- Sc2InGaO6 (Cm): SevenNet-0 (machine-learned potential) unit cell volume 262.1 Å³, number of formula units Z 2, volume per atom 13.11 Å³
- rhombohedral SiAsH (R3c): r2SCAN+rVV10 volume of the conventional unit cell (hexagonal axes) 985.5 Å³, number of atoms in the cell 54